DFT results

Formula; Symmetry; observed; Functional; Result
CdSc₂S₄ (cadmium scandium sulfide); Fd3̄m, No. 227; -; Boltzmann equation in r²SCAN; "proportion of κL due to wave-like phonon tunnelling at 300 K (Boltzmann equation, r2SCAN) 5.09 %; lattice thermal conductivity anisotropy ratio κ_max/κ_min at 300 K (BTE, r2SCAN) 1.00; r2SCAN BTE phonon thermal conductivity κph in the direction of poorest heat conduction at 300 K 6.78 W/(m K); mean relative spectral width of the phonon modes at 300 K from Boltzmann transport theory at the r²SCAN level 1.52 %; κl,avg (300 K, phonon BTE, r2SCAN) 6.78 W/(m K); r²SCAN κl,avg at T = 300 K and grain size d = 20 nm 2.11 W/(m K)"
Mg₂SiO₄; Fd3̄m, No. 227; Mg2SiO4 (forsterite, Pnma): thermal conductivity = 0.034 W/(cm K) (ceramic); Boltzmann equation in r²SCAN; "proportion of κL due to wave-like phonon tunnelling at 300 K (Boltzmann equation, r2SCAN) 1.95 %; lattice thermal conductivity anisotropy ratio κ_max/κ_min at 300 K (BTE, r2SCAN) 1.00; r2SCAN BTE phonon thermal conductivity κph in the direction of poorest heat conduction at 300 K 33.37 W/(m K); mode-averaged phonon linewidth normalized by frequency at 300 K with the r2SCAN meta-GGA 0.8 %; Tr(κL)/3 (r2SCAN, T = 300 K) 33.37 W/(m K)"
Ba₂AsBr; R3̄m, No. 166; -; Boltzmann equation in r²SCAN; "proportion of κL due to wave-like phonon tunnelling at 300 K (Boltzmann equation, r2SCAN) 3.31 %; lattice thermal conductivity anisotropy ratio κ_max/κ_min at 300 K (BTE, r2SCAN) 2.31; r2SCAN BTE phonon thermal conductivity κph in the direction of poorest heat conduction at 300 K 1.00 W/(m K); mean relative spectral width of the phonon modes at 300 K from Boltzmann transport theory at the r²SCAN level 2.17 %; Tr(κL)/3 (r2SCAN, T = 300 K) 1.9 W/(m K)"
TlInSe₂ (thallium indium selenide); I4/mcm, No. 140; -; Boltzmann equation in r²SCAN+rVV10; "proportion of κL due to wave-like phonon tunnelling at 300 K (Boltzmann equation, r2SCAN) 11.74 %; lattice thermal conductivity anisotropy ratio κ_max/κ_min at 300 K (BTE, r2SCAN) 3.58; r2SCAN BTE phonon thermal conductivity κph in the direction of poorest heat conduction at 300 K 0.40 W/(m K); mean relative spectral width of the phonon modes at 300 K from Boltzmann transport theory at the r²SCAN level 5.97 %; κl,avg (300 K, phonon BTE, r2SCAN) 0.74 W/(m K)"
defect chalcopyrite HgIn2Te4; I-4; -; Boltzmann equation in r²SCAN+rVV10; "proportion of κL due to wave-like phonon tunnelling at 300 K (Boltzmann equation, r2SCAN) 2.76 %; lattice thermal conductivity anisotropy ratio κ_max/κ_min at 300 K (BTE, r2SCAN) 1.06; r2SCAN BTE phonon thermal conductivity κph in the direction of poorest heat conduction at 300 K 1.45 W/(m K); mean relative spectral width of the phonon modes at 300 K from Boltzmann transport theory at the r²SCAN level 1.58 %; κl,avg (300 K, phonon BTE, r2SCAN) 1.51 W/(m K)"
Y₃InO₆ (yttrium indium oxide); R3̄, No. 148; -; Boltzmann equation in r²SCAN; "proportion of κL due to wave-like phonon tunnelling at 300 K (Boltzmann equation, r2SCAN) 4.37 %; lattice thermal conductivity anisotropy ratio κ_max/κ_min at 300 K (BTE, r2SCAN) 1.07; r2SCAN BTE phonon thermal conductivity κph in the direction of poorest heat conduction at 300 K 11.77 W/(m K); mean relative spectral width of the phonon modes at 300 K from Boltzmann transport theory at the r²SCAN level 1.46 %; Tr(κL)/3 (r2SCAN, T = 300 K) 12.3 W/(m K)"
X2-Lu₂SiO₅; -; thermal conductivity = 5.3 W/(m K) (monoclinic C, single crystal); Boltzmann equation in r²SCAN; "proportion of κL due to wave-like phonon tunnelling at 300 K (Boltzmann equation, r2SCAN) 10.96 %; lattice thermal conductivity anisotropy ratio κ_max/κ_min at 300 K (BTE, r2SCAN) 1.16; r2SCAN phonon thermal conductivity κph in the direction of poorest heat conduction at 300 K 3.20 W/(m K); mean relative spectral width of the phonon modes at 300 K from Boltzmann transport theory at the r²SCAN level 1.83 %; κl,avg (300 K, phonon BTE, r2SCAN) 3.53 W/(m K)"
BiSbS₃; Pnma, No. 62; -; Boltzmann equation in r²SCAN+rVV10; "proportion of κL due to wave-like phonon tunnelling at 300 K (Boltzmann equation, r2SCAN) 16.00 %; lattice thermal conductivity anisotropy ratio κ_max/κ_min at 300 K (BTE, r2SCAN) 4.71; minimum over directions of the lattice thermal conductivity (LTC) at 300 K using r²SCAN with a dispersion correction 0.66 W/(m K); r2SCAN+vdW average phonon linewidth-to-frequency ratio at 300 K 4.3 %; κl,avg (300 K, phonon BTE, r2SCAN) 1.59 W/(m K)"
LiBO₂; Pca2₁, No. 29; -; Boltzmann equation in r²SCAN; "proportion of κL due to wave-like phonon tunnelling at 300 K (Boltzmann equation, r2SCAN) 3.00 %; r2SCAN BTE phonon thermal conductivity κph in the direction of poorest heat conduction at 300 K 24.86 W/(m K); mean relative spectral width of the phonon modes at 300 K from Boltzmann transport theory at the r²SCAN level 0.70 %; Tr(κL)/3 (r2SCAN, T = 300 K) 26.2 W/(m K)"
In4Se3; Pnnm; thermal conductivity = 1 W/(m K) (polycrystal, 298 K, spark plasma sintered, micron-sized grains); Boltzmann equation in r²SCAN+rVV10; "proportion of κL due to wave-like phonon tunnelling at 300 K (Boltzmann equation, r2SCAN) 16.13 %; κ_lat anisotropy (most conductive over least conductive direction) at T = 300 K in r2SCAN with a dispersion correction 2.13; minimum over directions of the lattice thermal conductivity (LTC) at 300 K using r²SCAN with a dispersion correction 0.56 W/(m K); r2SCAN+vdW average phonon linewidth-to-frequency ratio at 300 K 3.6 %; κl,avg (300 K, phonon BTE, r2SCAN) 0.81 W/(m K)"
CaZn₂N₂ (calcium zinc nitride); P3̄m1, No. 164; -; Boltzmann equation in r²SCAN; "proportion of κL due to wave-like phonon tunnelling at 300 K (Boltzmann equation, r2SCAN) 2.52 %; lattice thermal conductivity anisotropy ratio κ_max/κ_min at 300 K (BTE, r2SCAN) 1.27; r2SCAN BTE phonon thermal conductivity κph in the direction of poorest heat conduction at 300 K 8.15 W/(m K); mode-averaged phonon linewidth normalized by frequency at 300 K with the r2SCAN meta-GGA 2.7 %; Tr(κL)/3 (r2SCAN, T = 300 K) 9.62 W/(m K)"
SrTa4O11; P6322; -; Boltzmann equation in r²SCAN; "proportion of κL due to wave-like phonon tunnelling at 300 K (Boltzmann equation, r2SCAN) 31.05 %; lattice thermal conductivity anisotropy ratio κ_max/κ_min at 300 K (BTE, r2SCAN) 1.77; r2SCAN BTE phonon thermal conductivity κph in the direction of poorest heat conduction at 300 K 1.74 W/(m K); mean relative spectral width of the phonon modes at 300 K from Boltzmann transport theory at the r²SCAN level 4.70 %; Tr(κL)/3 (r2SCAN, T = 300 K) 2.19 W/(m K)"